HISS gives monoclinic As2NbTa in Pc, no. 7 a conventional cell volume of 136.3 Å³ and a number of formula units Z of 2. PBEsol gives tetragonal Cu6MgZn in P4/mmm, no. 123 a unit-cell volume (8 atoms) of 98.62 Å³. r2SCAN predicts that CoMg4 in Pm-3m has a volume of the unit cell (5 atoms) of 109.0 Å³ and a volume per atom of 21.79 Å³. BEEF-vdW predicts that V3WSi2C6 in P3m1 has a cell volume V (Z = 1) of 137.7 Å³. MACE-MPA-0 (machine-learned potential) predicts that orthorhombic FeInPb in Ima2, no. 46 has a unit cell volume (Z = 4) of 252.2 Å³ and a volume per atom of 21.02 Å³. TPSS gives BaPdAgIn in R3m a unit cell volume (hexagonal axes) of 325.2 Å³ and a number of formula units Z of 3. r2SCAN gives tetragonal CoP4Sr5 in P-4m2, no. 115 a unit cell volume (Z = 1) of 275.2 Å³ and a volume per atom of 27.52 Å³. LDA gives tetragonal CaO6Pb2Sr in P4/mmm, no. 123 a conventional cell volume (10 atoms) of 145.6 Å³.